1. tetragonal B₂PN (P4̄m2): LDA energy relative to the composition-weighted average of BP and BN in their F4̄3m forms 535.1 meV/atom